Computed values

crystal & symmetry & theory & remark & result \\
\hline
Hf$_4$TiRh$_5$ & P4/mmm & r²SCAN & elastically unstable & density 12.7 g/cm³ \\
Si$_{10.8}$Sn$_{9.7}$Ga$_{8.3}$In$_{7.2}$O$_{64.1}$ glass & - & r2SCAN+rVV10 & a learned potential made the glass; this method failed its lab check; its conductivities tend to be low & Allen-Feldman thermal conductivity at 300 K 0.676 W/(m K); thermal diffusivity at 300 K 0.294 mm²/s \\